Simulation summary

NaGaS2 (#122) by DFT-r2SCAN (remark: without LO-TO splitting) -> highest optical phonon frequency at Γ 375 1/cm
SrCu2As2 (#139) by DFT-PBEsol (remark: without LO-TO splitting) -> highest optical phonon frequency at Γ 196 1/cm
lithium tetrasilicate (#148) by r2SCAN+rVV10 (remark: without LO-TO splitting) -> highest optical phonon frequency at Γ 1249 1/cm
chalcopyrite copper aluminium diselenide by PET-OMAD-S (machine-learned potential) (remark: without LO-TO splitting) -> highest optical phonon frequency at Γ 354 1/cm
half-Heusler ZrCoAs by DFT-r2SCAN (remark: without LO-TO splitting) -> highest optical phonon frequency at Γ 253 1/cm
Ta2MoN3 (#187) by PET-MAD-S 1.6 (machine-learned potential) (remark: without LO-TO splitting) -> highest optical phonon frequency at Γ 783 1/cm
HfTaNbC3 (#107) by DFT-PBEsol (remark: without LO-TO splitting) -> highest optical phonon frequency at Γ 648 1/cm
TaNbC2 (P-6m2) by MACE-MPA-0 (machine-learned potential) (remark: without LO-TO splitting) -> highest optical phonon frequency at Γ 554 1/cm
TiNbMoRh (#216) by DFT-r2SCAN (remark: without LO-TO splitting) -> highest optical phonon frequency at Γ 241 1/cm
B2 PdCu by PET-OMat-S (machine-learned potential) (remark: without LO-TO splitting) -> highest optical phonon frequency at Γ 209 1/cm